Simulation summary

r2SCAN+rVV10 with HSE06 band edges run on CdBeTe2 (I-42d), antisite Cd on the Te sublattice finished: zero phonon line (electron capture at charge +1) = 1.63 eV, relaxation energy (electron capture at charge +1) = 0.38 eV, mean phonon energy (electron capture at charge +1) = 23 meV, lower bound on the Huang Rhys factor (electron capture at charge +1) = 16.6, classical barrier to nonradiative capture (electron capture at charge +1) = 1.02 eV, emission peak if radiative (electron capture at charge +1) = 1.25 eV
r2SCAN with HSE06 band edges run on Sr5Ti2N6 (C2/c), Co substituting for Ti (remark: further charges may be stable) finished: zero phonon line (hole capture at charge -1) = 1.55 eV, relaxation energy (hole capture at charge -1) = 0.74 eV, mean phonon energy (hole capture at charge -1) = 46 meV, classical barrier to nonradiative capture (hole capture at charge -1) = 0.22 eV, emission peak if radiative (hole capture at charge -1) = 0.81 eV, emission width at 300 K (hole capture at charge -1) = 0.51 eV
r2SCAN+rVV10 with HSE06 band edges run on δ-germanium disulfide, Cr substituting for Ge (remark: further charges may be stable) finished: zero phonon line (hole capture at charge -1) = 2.04 eV
r2SCAN+rVV10 with HSE06 band edges run on HgCd3S4 (P-43m), antisite S on the Hg sublattice finished: zero phonon line (electron capture at charge +1) = 1.05 eV, relaxation energy (electron capture at charge +1) = 0.54 eV, mean phonon energy (electron capture at charge +1) = 20 meV, lower bound on the Huang Rhys factor (electron capture at charge +1) = 27.7, classical barrier to nonradiative capture (electron capture at charge +1) = 0.12 eV, emission peak if radiative (electron capture at charge +1) = 0.51 eV
HSE06 run on HfTiO4 (hafnium titanate) (P-1), O self-interstitial finished: zero phonon line (electron capture at charge +1) = 3.76 eV, relaxation energy (electron capture at charge +1) = 1.35 eV, emission peak if radiative (electron capture at charge +1) = 2.41 eV, emission width at 300 K (electron capture at charge +1) = 0.78 eV
r2SCAN with HSE06 band edges run on Li3AlF6 (Pna21), O on F's site, site 4a at 0.01 0.41 0.66 finished: zero phonon line (electron capture at charge 0) = 6.20 eV, relaxation energy (electron capture at charge 0) = 2.32 eV, mean phonon energy (electron capture at charge 0) = 64 meV, lower bound on the Huang Rhys factor (electron capture at charge 0) = 36.1, classical barrier to nonradiative capture (electron capture at charge 0) = 1.63 eV, emission peak if radiative (electron capture at charge 0) = 3.88 eV
HSE06 run on CdTe (cadmium telluride), Ni substituting for Cd finished: zero phonon line (hole capture at charge -1) = 1.11 eV, relaxation energy (hole capture at charge -1) = 0.17 eV, mean phonon energy (hole capture at charge -1) = 13 meV, lower bound on the Huang Rhys factor (hole capture at charge -1) = 12.6, classical barrier to nonradiative capture (hole capture at charge -1) = 1.31 eV, emission peak if radiative (hole capture at charge -1) = 0.94 eV
r2SCAN+rVV10 with HSE06 band edges run on TeOF2 (P21), F on O's site, site 2a at 0.2 0.54 0.94 (remark: further charges may be stable) finished: zero phonon line (hole capture at charge -1) = 3.35 eV, relaxation energy (hole capture at charge -1) = 1.74 eV, mean phonon energy (hole capture at charge -1) = 36 meV, classical barrier to nonradiative capture (hole capture at charge -1) = 0.37 eV, emission peak if radiative (hole capture at charge -1) = 1.61 eV, emission width at 300 K (hole capture at charge -1) = 0.76 eV
r2SCAN+rVV10 with HSE06 band edges run on AlSiSe3 (P-31m), S substituting for Se finished: zero phonon line (hole capture at charge -2) = 1.75 eV, relaxation energy (hole capture at charge -2) = 0.55 eV, mean phonon energy (hole capture at charge -2) = 17 meV, lower bound on the Huang Rhys factor (hole capture at charge -2) = 31.7, classical barrier to nonradiative capture (hole capture at charge -2) = 0.66 eV, emission peak if radiative (hole capture at charge -2) = 1.20 eV
r2SCAN with HSE06 band edges run on HfO2 (hafnium oxide) (P42/nmc), O vacancy defect (remark: further charges may be stable) finished: zero phonon line (hole capture at charge 0) = 4.50 eV, relaxation energy (hole capture at charge 0) = 1.24 eV, mean phonon energy (hole capture at charge 0) = 45 meV, lower bound on the Huang Rhys factor (hole capture at charge 0) = 27.5, emission peak if radiative (hole capture at charge 0) = 3.26 eV
r2SCAN with HSE06 band edges run on Ca2Zr3O8 (C2/m), O self-interstitial finished: zero phonon line (hole capture at charge -1) = 2.82 eV, relaxation energy (hole capture at charge -1) = 2.13 eV, mean phonon energy (hole capture at charge -1) = 31 meV, lower bound on the Huang Rhys factor (hole capture at charge -1) = 68.8, classical barrier to nonradiative capture (hole capture at charge -1) = 0.05 eV
r2SCAN with HSE06 band edges run on Ba2Sc2(B2O5)(BO3)2 (C2/c), Ba vacancy defect (remark: further charges may be stable) finished: zero phonon line (electron capture at charge -1) = 3.71 eV, relaxation energy (electron capture at charge -1) = 1.50 eV, mean phonon energy (electron capture at charge -1) = 84 meV, lower bound on the Huang Rhys factor (electron capture at charge -1) = 17.9, classical barrier to nonradiative capture (electron capture at charge -1) = 0.81 eV, emission peak if radiative (electron capture at charge -1) = 2.20 eV
r2SCAN+rVV10 with HSE06 band edges run on Rb2Te3 (Pnma), Sb substituting for Te, site 4c at 0.38 0.25 0.17 finished: zero phonon line (hole capture at charge -1) = 0.97 eV, relaxation energy (hole capture at charge -1) = 0.22 eV, mean phonon energy (hole capture at charge -1) = 12 meV, lower bound on the Huang Rhys factor (hole capture at charge -1) = 18.4, classical barrier to nonradiative capture (hole capture at charge -1) = 0.63 eV, emission peak if radiative (hole capture at charge -1) = 0.75 eV
r2SCAN with HSE06 band edges run on 10H-zinc sulfide, H at an interstitial site finished: zero phonon line (hole capture at charge -1) = 1.73 eV, relaxation energy (hole capture at charge -1) = 0.79 eV, mean phonon energy (hole capture at charge -1) = 28 meV, lower bound on the Huang Rhys factor (hole capture at charge -1) = 27.9, classical barrier to nonradiative capture (hole capture at charge -1) = 0.28 eV, emission peak if radiative (hole capture at charge -1) = 0.94 eV
r2SCAN with HSE06 band edges run on MgZnS2 (Pmc21), Nd substituting for Zn (remark: further charges may be stable) finished: zero phonon line (hole capture at charge 0) = 3.41 eV, relaxation energy (hole capture at charge 0) = 0.38 eV, mean phonon energy (hole capture at charge 0) = 34 meV, lower bound on the Huang Rhys factor (hole capture at charge 0) = 11.0, classical barrier to nonradiative capture (hole capture at charge 0) = 6.09 eV, emission peak if radiative (hole capture at charge 0) = 3.04 eV
r2SCAN+rVV10 with HSE06 band edges run on BaTb2S4 (Pnma), Tb vacancy defect, site 4c at 0.07 0.25 0.39 (remark: further charges may be stable) finished: zero phonon line (electron capture at charge -2) = 1.24 eV, relaxation energy (electron capture at charge -2) = 0.51 eV, mean phonon energy (electron capture at charge -2) = 23 meV, lower bound on the Huang Rhys factor (electron capture at charge -2) = 21.8, classical barrier to nonradiative capture (electron capture at charge -2) = 0.27 eV, emission peak if radiative (electron capture at charge -2) = 0.74 eV
r2SCAN+rVV10 with HSE06 band edges run on InAl4Sb5 (Imm2), Si substituting for Al, site 4d at 0 0.4 1.0 finished: zero phonon line (hole capture at charge 0) = 1.29 eV, relaxation energy (hole capture at charge 0) = 0.09 eV, emission peak if radiative (hole capture at charge 0) = 1.20 eV, emission width at 300 K (hole capture at charge 0) = 0.16 eV
r2SCAN with HSE06 band edges run on chalcopyrite GaAlAs2, antisite As on the Al sublattice (remark: further charges may be stable) finished: zero phonon line (electron capture at charge +1) = 1.16 eV, relaxation energy (electron capture at charge +1) = 0.16 eV, mean phonon energy (electron capture at charge +1) = 27 meV, lower bound on the Huang Rhys factor (electron capture at charge +1) = 5.8, classical barrier to nonradiative capture (electron capture at charge +1) = 1.55 eV, emission peak if radiative (electron capture at charge +1) = 1.00 eV
r2SCAN with HSE06 band edges run on Na3BP2 (P21/c), Gd substituting for Na, site 4e at 0.24 0.07 0.98 finished: zero phonon line (electron capture at charge +2) = 1.40 eV, relaxation energy (electron capture at charge +2) = 0.44 eV, mean phonon energy (electron capture at charge +2) = 33 meV, lower bound on the Huang Rhys factor (electron capture at charge +2) = 13.2, emission peak if radiative (electron capture at charge +2) = 0.96 eV
r2SCAN with HSE06 band edges run on BaPd(PO4)2 (C2/m), Pd self-interstitial (remark: further charges may be stable) finished: zero phonon line (electron capture at charge +2) = 1.36 eV, classical barrier to nonradiative capture (electron capture at charge +2) = 0.18 eV
r2SCAN with HSE06 band edges run on CaH2P2O7 (calcium acid pyrophosphate) (C2/c), Li substituting for Ca (remark: further charges may be stable) finished: zero phonon line (electron capture at charge 0) = 5.16 eV, relaxation energy (electron capture at charge 0) = 1.84 eV, mean phonon energy (electron capture at charge 0) = 100 meV, lower bound on the Huang Rhys factor (electron capture at charge 0) = 18.5, classical barrier to nonradiative capture (electron capture at charge 0) = 1.50 eV, emission peak if radiative (electron capture at charge 0) = 3.32 eV
r2SCAN+rVV10 with HSE06 band edges run on LiBaAs (P-6m2), As vacancy defect (remark: further charges may be stable) finished: zero phonon line (hole capture at charge +1) = 0.70 eV, relaxation energy (hole capture at charge +1) = 0.27 eV, mean phonon energy (hole capture at charge +1) = 29 meV, lower bound on the Huang Rhys factor (hole capture at charge +1) = 9.1, classical barrier to nonradiative capture (hole capture at charge +1) = 0.18 eV, emission peak if radiative (hole capture at charge +1) = 0.44 eV
r2SCAN with HSE06 band edges run on BaNdGaO4 (P212121), Mg substituting for Ga finished: zero phonon line (electron capture at charge 0) = 4.31 eV, relaxation energy (electron capture at charge 0) = 1.31 eV, mean phonon energy (electron capture at charge 0) = 49 meV, lower bound on the Huang Rhys factor (electron capture at charge 0) = 26.4, classical barrier to nonradiative capture (electron capture at charge 0) = 1.72 eV, emission peak if radiative (electron capture at charge 0) = 3.00 eV
r2SCAN with HSE06 band edges run on YCuOSe (P4/nmm), Zr substituting for Y finished: zero phonon line (hole capture at charge 0) = 1.79 eV, relaxation energy (hole capture at charge 0) = 0.60 eV, mean phonon energy (hole capture at charge 0) = 22 meV, classical barrier to nonradiative capture (hole capture at charge 0) = 0.60 eV, emission peak if radiative (hole capture at charge 0) = 1.19 eV, emission width at 300 K (hole capture at charge 0) = 0.43 eV